Simulation summary

r²SCAN+rVV10 shifted to the HSE06 gap run on triclinic C₁₅H₁₄BrNO₂ (P1̄) finished: refractive index at 589 nm (at 45° from a) = 1.63, refractive index at 589 nm (at 19° from b) = 1.85, refractive index at 589 nm (at 47° from c) = 2.01
PBEsol run on trigonal Zn₂AgAu₂Ca (P3̄m1) finished: lowest optical phonon at the zone centre (negative if imaginary) = 59.99 cm⁻¹
r²SCAN with HSE06 band edges run on monoclinic GeSi₂O₆ (C2/c), germanium-on-silicon antisite defect (GeSi), at the defect's most favorable μ limit (remark: further charges may be stable) finished: formation energy with Fermi level at valence band top (charge 0) = 0.43 eV
r²SCAN+rVV10 run on PdSO4 (Cc) finished: bulk modulus = 36 GPa
r2SCAN run on rhombohedral SrBaS₂O₆ (R3̄) finished: volume = 17.0 Å³/atom
r²SCAN+rVV10 run on a-S₀.₇₁Si₀.₁₃In₀.₁As₀.₀₆ (remark: a learned potential made the glass; this method failed its lab check; its conductivities tend to be low) finished: Allen-Feldman thermal conductivity at 300 K = 0.177 W/(m K), thermal diffusivity at 300 K = 0.131 mm²/s
r2SCAN run on tetragonal In₂Pd₂Ni₂ZrHf (P4̄m2) finished: states at the Fermi level = 0.67 per eV per atom
r2SCAN run on Th7Fe3 (P63mc) finished: nearest neighbours (Th–Fe) = 2.71 Å
HSE06 run on rhombohedral Mo₃Ta₃Sb₂ (R32) finished: density of states within about 0.2 eV of the Fermi level = 0.383 states/eV per atom
r²SCAN+rVV10 run on triclinic C₆H₁₈FeHgN₄Sb₂Se₅ (P1̄) finished: distance to the next valence band of its spin = 0.54 eV
HSE06 run on ZrNbSn (I4/mmm) finished: volume = 21.0 Å³/atom
r2SCAN run on tetragonal Ni₁₄TiSi (P4/mmm) finished: formation energy = -0.18 eV/atom
r2SCAN run on monoclinic Th₈MgS₁₇ (C2/m) finished: field gradient Vzz (Mg) = -0.87 ×10²¹ V/m², field gradient's asymmetry (Mg) = 0.49, quadrupole coupling size (Mg) = 4.19 MHz, highest NQR line (Mg) = 1.20 MHz
r²SCAN+U run on orthorhombic Cu₄SiO₆ (C222) finished: magnetic moment = 0.00 μB/atom
a learned potential run on Nb2VB6 (P6/mmm), pair: Nb V finished: cost of the cheapest exchange of two atoms by a learned potential, in cells that it relaxed and DFT didn't = 0.32 eV, height of the lowest other order in the smallest cells, or in any if it lies clearly below the crystal, by a learned potential, in cells that it relaxed and DFT didn't = 9 meV per atom
an optimally tuned hybrid (PBE-based, with a spin-orbit correction) run on trigonal Al₂Mg₂Se₄S (P3m1) finished: computed excess of the least direct gap over the band gap, by the optimally tuned hybrid = 0.00 eV